Calculated properties

| crystal | space group | system | method | remark | result |
|---|---|---|---|---|---|
| (11-20) InSc2Se surface | R-3m, rhombohedral | 3.6 Å thick layer | DFT-LDA | doubtful: it includes the strain energy of another functional's geometry | specific surface energy 1.2 J m⁻² |
| La2YScSe6 | P21/c | - | r2SCAN and r2SCAN+rVV10 | - | ε_inf 7.71; lattice contribution to the permittivity ε_latt 12.5; refractive index (RI) 2.78; birefringence Δn 0.091; below-bandgap Fresnel reflectance 0.221; high-frequency polarizability α_∞ 44.2 Å³ per formula unit |
| a-Si21Se52Te27 | - | - | r2SCAN+rVV10 | a learned potential made the glass; its conductivities tend to be high | glass-limit thermal conductivity at 300 K from Cahill's formula 0.24 W m-1 K-1; high-temperature limit of the Cahill-Pohl minimum thermal conductivity 0.24 W m-1 K-1; longitudinal acoustic velocity 2.17 km/s; transverse speed of sound 1.14 km/s |
| O8SnZr3 | Cmmm, orthorhombic | neutral vacancy on the Zr sublattice (V_Zr) | r2SCAN meta-GGA | - | change in total cell magnetization due to one vacancy 2 Bohr magnetons |
| Cu2CdGeS4 | I-42m | - | r2SCAN meta-GGA | signs depend on the cell's orientation | piezoelectric polarisation per unit strain, e14 -0.27 C/m2; piezoelectric polarisation per unit strain, e36 -0.15 C/m2 |
| N2SU2 | P-3m1, trigonal | - | r2SCAN meta-GGA | - | absorption cross section per unit volume of a small sphere in water from 400 to 700 nm 11 μm²/μm³; absorption cross section per unit volume of a small sphere in water from 700 to 1350 nm 7.6 μm²/μm³ |
| monocalcium phosphate | P-1, triclinic | - | r2SCAN with spin–orbit coupling | - | r2SCAN band gap with spin-orbit coupling 6.53 eV |
| B2Mo2O9 | P21/c, monoclinic | - | r2SCAN meta-GGA | - | atomic volume 13 A^3/atom |
| Ba3Ga3NbSi2O14 | P321 | (20-21) surface | r2SCAN meta-GGA | - | specific surface energy 1.1 J m⁻² |
| Pm-3m ScPd3(100) on Pnma CuSbS2(001) | - | - | r2SCAN+rVV10 | this method failed a lab check: work of separation | work per unit area to separate the interface into two free surfaces 1.72 J m⁻² |
| F2O4Pb2Se | C2/c, monoclinic | - | r2SCAN meta-GGA | - | distance to the convex hull 0.0 meV per atom; E_coh per atom 3.92 eV per atom; ρ_calc 7.24 g cm⁻³; formation energy per atom including spin-orbit coupling -1.468 eV per atom |
| Ca2Pd2Pt | Immm, orthorhombic | - | r2SCAN meta-GGA | - | interband contribution to ε_2 at 3 eV 11; interband contribution to ε_2 at 5 eV 5.5 |